α-bismuth pyrostannate [No. 9] by r²SCAN → mean atomic volume 14.1 Å^3/atom
Cd2BeTe3 [No. 169] by r2SCAN+rVV10 → mean atomic volume 29.9 Å^3/atom
AuAlTe2 [No. 72] by r2SCAN+rVV10 → mean atomic volume 29.3 Å^3/atom
ScZrFeNi [No. 216] by r²SCAN → mean atomic volume 16.0 Å^3/atom